crystal; space group; method; result
C₉H₁₆CuN₂O₇; P1̄, no. 2; r2SCAN+rVV10; "effective density of states for holes at T = 300 K 9e+20 cm^-3; ΔE to next VB (same spin) 0.03 eV; magnitude of the VBM offset between spin channels 0.17 eV"
Na2Li2PaSe4; C2/m; r2SCAN; "effective density of states for holes at T = 300 K 9.8e+20 cm^-3; ΔE to next VB (same spin) 1.69 eV; magnitude of the VBM offset between spin channels 1.65 eV"
FrReF₆; R3̄m, no. 166; r2SCAN; "effective density of states for holes at T = 300 K 1.7e+21 cm^-3; ΔE to next VB (same spin) 0.00 eV"
manganese(II) arsenate; P2₁/c, no. 14; r2SCAN+U; "effective density of states for holes at T = 300 K 3.3e+20 cm^-3; ΔE to next VB (same spin) 0.00 eV; magnitude of the VBM offset between spin channels 0.40 eV"
Rb₃TiF₈; Cmcm, no. 63; r2SCAN; "effective density of states for holes at T = 300 K 7.7e+20 cm^-3; ΔE to next VB (same spin) 0.03 eV; magnitude of the VBM offset between spin channels 0.41 eV"
manganese uranate; Cmmm, no. 65; r2SCAN+U; "effective density of states for holes at T = 300 K 5.5e+19 cm^-3; ΔE to next VB (same spin) 1.15 eV; magnitude of the VBM offset between spin channels 1.48 eV"
LiMn2SbO6; R3; r2SCAN+U; "effective density of states for holes at T = 300 K 1e+20 cm^-3; ΔE to next VB (same spin) 0.26 eV; magnitude of the VBM offset between spin channels 1.90 eV"
CoCrPaO6; P-1; r2SCAN+U; "effective density of states for holes at T = 300 K 2.3e+20 cm^-3; ΔE to next VB (same spin) 0.02 eV; magnitude of the VBM offset between spin channels 0.16 eV"
KPuCl₅; C2/c, no. 15; r2SCAN+rVV10; "effective density of states for holes at T = 300 K 9.9e+19 cm^-3; ΔE to next VB (same spin) 0.00 eV; magnitude of the VBM offset between spin channels 0.58 eV"
Ca₂YNpN₄; P2/m, no. 10; r2SCAN; "effective density of states for holes at T = 300 K 1.1e+20 cm^-3; ΔE to next VB (same spin) 0.65 eV; magnitude of the VBM offset between spin channels 1.29 eV"